First-principles data

ScCuV2O7 (C2) by r2SCAN => volume 12.7 Å³/atom